First-principles data

formula  space group  system  functional  result
KLiRuCl6  P-31c  -  r2SCAN+rVV10  electron mass (in the ab plane) 14 m_e; electron mass (along c) 21 m_e
Zn5TeSe4  I-4, no. 82  temperature: 300  Boltzmann equation in r2SCAN+rVV10  mean lattice thermal conductivity at 300 K by the Boltzmann equation in r2SCAN 13.20 W/(m K); lattice thermal conductivity in its worst direction at 300 K by the Boltzmann equation in r2SCAN 13.04 W/(m K); ratio of the best direction's lattice thermal conductivity to the worst's at 300 K by the Boltzmann equation in r2SCAN 1.02; mean width of the phonons, as a share of their frequency, in r2SCAN with dispersion forces at 300 K 1.0 %; share of the lattice thermal conductivity that is tunnelling between modes at 300 K by the Boltzmann equation in r2SCAN 1.39 %